Computed values

When LuCl3 (lutetium chloride) (R-3c, #167) is calculated with r2SCAN, the conventional cell volume (hexagonal axes) is 649.9 Å³ and the number of formula units Z is 6. We ran PBEsol on Pd2Se3 (R-3c) and found that its conventional cell volume (hexagonal axes) is 594.4 Å³, its number of formula units Z is 6 and its volume per atom is 19.81 Å³. We ran PBE on AuIr2Hf2 (P4/mbm, #127) and found that its conventional cell volume is 183.8 Å³ and its number of formula units Z is 2. When SrAg2O2 (P-3m1, #164) is calculated with mBEEF, the conventional cell volume (Z = 1) is 81.97 Å³. We ran r2SCAN on InCuPd2 (I4/mmm, #139) and found that its conventional cell volume (8 atoms) is 121.7 Å³. We ran vdW-DF3-opt2 on BiTe (bismuth monotelluride) (Fm-3m, #225) and found that its conventional cell volume is 268.2 Å³, its number of formula units Z is 4 and its volume per atom is 33.52 Å³. When ZnSnO2 (Pm, #6) is calculated with r2SCAN, the conventional cell volume is 119.3 Å³ and the number of atoms in the cell is 8. We ran r2SCAN on Cu4ScY (Immm, #71) and found that its conventional cell volume (Z = 2) is 202.4 Å³. When AlIn3P4 (R3m, #160) is calculated with WC, the conventional cell volume (hexagonal axes) is 586.8 Å³, the number of formula units Z is 3 and the volume per atom is 24.45 Å³. We ran r2SCAN on Pt2TiMgAs2 (R3m, #160) and found that its conventional cell volume (hexagonal axes, Z = 3) is 326.3 Å³ and its volume per atom is 18.13 Å³. We ran r2SCAN on FrOsF6 (R-3m) and found that its conventional cell volume (hexagonal axes, 24 atoms) is 471.6 Å³. We ran PBEsol on AgNbO3 (silver niobate) (R3c, #161) and found that its conventional cell volume (hexagonal axes, 30 atoms) is 360.9 Å³. We ran PBEsol on Ni4PdCo (P4mm, #99) and found that its conventional cell volume (6 atoms) is 67.06 Å³ and its volume per atom is 11.18 Å³. When cubic cesium tin bromide (Pm-3m, #221) is calculated with PBEsol, the conventional cell volume is 193.3 Å³ and the number of formula units Z is 1. We ran PBEsol on Cu3Ti2Zr2 (P6/mmm, #191) and found that its conventional cell volume (Z = 1) is 107.9 Å³ and its volume per atom is 15.41 Å³. We ran PBEsol on NpB2Si (R-3m, #166) and found that its conventional cell volume (hexagonal axes, Z = 9) is 524.4 Å³.